- Br2 Cl1 H1 K4 in P2/m: r2SCAN meta-GGA ΔE$_{f}$ -1.65 eV per atom
- Ag1 Ba1 Gd1 Se3 in Cmcm: r2SCAN+rVV10 total magnetic moment per atom 0.00 μB per atom
- RuCuAl2 in P4/mmm: PET-OMat-S (machine-learned potential) frequency of the lowest Γ-point optical mode (negative values denote imaginary frequencies) 141.0 cm-1
- Ac1 Cr1 H6 Li1 in P$\bar{6}$m2: HSE06 hybrid DFT calculated electronic band gap 0.00 eV
- Cu4 Na1 O12 Te2 Tl3 in C2/m: r2SCAN meta-GGA average frequency weighted by the Na partial VDOS 186 cm-1, average frequency weighted by the Tl partial VDOS 47 cm-1, average frequency weighted by the Cu partial VDOS 199 cm-1, average frequency weighted by the Te partial VDOS 241 cm-1, average frequency weighted by the O partial VDOS 425 cm-1
- monoclinic hafnia in P2$_{1}$/c, N atom occupying an O lattice site complexed with an Al atom occupying a Hf lattice site: HSE06 hybrid DFT (remark: shallow levels aren't counted) minimum stable defect charge q -2 e
- Cs2 O6 Pt1 Tl2 in C2/m: r2SCAN meta-GGA ΔE$_{f}$ -1.04 eV per atom
- Ge1 Hg1 K2 O4 in I$\bar{4}$: r2SCAN meta-GGA energy separation ΔE to the next valence band 0.47 eV
- Ge1 S4 Tl4 in Cc: r2SCAN+rVV10 (remark: without LO-TO splitting) top zone-centre optical mode 377 cm-1
- ZrTaMn4 in R3m: r2SCAN meta-GGA mass density 8.84 g/cc
- Ni2AuGa2 in P4/mbm: r2SCAN meta-GGA avg. Im ε$_{inter}$ for λ from 800 to 2500 nm 25
- Al1 Cs1 P2 S7 in C2: r2SCAN+rVV10 n-type DOS effective mass 4.6 m₀, conduction-band effective DOS at room temperature 2.5e+20 per cm³, CB1–CB2 separation 0.21 eV, hole effective mass m$_{p}$* 3.0 m₀, m*$_{DOS}$,h 4.2 m₀, valence band effective density of states N$_{v}$ at room temperature 2.2e+20 per cm³